RbLiTiSe3 (space group #15) by r²SCAN+rVV10 → mean Bader basin volume (Rb) 27.5 Å³, mean Bader basin volume (Li) 3.9 Å³, mean Bader basin volume (Ti) 10.5 Å³, mean Bader basin volume (Se) 37.7 Å³
Tl2HfI5Cl (space group #107) by r²SCAN+rVV10 → mean Bader basin volume (Tl) 35.5 Å³, mean Bader basin volume (Hf) 13.3 Å³, mean Bader basin volume (I) 44.8 Å³, mean Bader basin volume (Cl) 33.1 Å³
Sr4SeS3 (space group P4/mmm) by r²SCAN+rVV10 → mean Bader basin volume (Sr) 19.0 Å³, mean Bader basin volume (Se) 39.0 Å³, mean Bader basin volume (S) 36.4 Å³
Y5PdIn4 (space group #123) by r²SCAN → mean Bader basin volume (Y) 17.9 Å³, mean Bader basin volume (Pd) 28.3 Å³, mean Bader basin volume (In) 34.2 Å³
Ca3Mg2Ag7 (space group #166) by r²SCAN → mean Bader basin volume (Ca) 15.8 Å³, mean Bader basin volume (Mg) 8.2 Å³, mean Bader basin volume (Ag) 28.2 Å³
Ra3As2S8 (space group #164) by r²SCAN+rVV10 → mean Bader basin volume (Ra) 30.6 Å³, mean Bader basin volume (As) 13.6 Å³, mean Bader basin volume (S) 30.3 Å³
Ag2ZrSn (space group #123) by r²SCAN → mean Bader basin volume (Ag) 20.2 Å³, mean Bader basin volume (Zr) 15.7 Å³, mean Bader basin volume (Sn) 24.0 Å³
Hf2FeCu (space group #225) by r²SCAN → mean Bader basin volume (Hf) 14.7 Å³, mean Bader basin volume (Fe) 18.6 Å³, mean Bader basin volume (Cu) 16.9 Å³